Ba4Rh2AgAuN2 (space group I4/mmm) / DFT-LDA / conventional cell volume: 467.4 Å³ / number of formula units Z: 2